First-principles data

P42/nmc ZrO2(001) on R-3c TeO3(01-12) | r²SCAN+rVV10 | work of separation: 2.62 J m⁻² | shortest nearest-neighbour distance across the interface: 1.89 Å | interface dipole potential: -1.18 eV
La8Ga2Al in Immm | r²SCAN | Bader volume averaged over La sites: 29.7 Å³ | Bader volume averaged over Ga sites: 32.5 Å³ | Bader volume averaged over Al sites: 35.3 Å³
CaMn2Si2 in I4/mmm | r²SCAN | maximum local spin magnetic moment μ_spin within a sphere: 3.47 μ_B
Y4GeS3 in I4/mmm | HSE | calculated energy band gap: 0.00 eV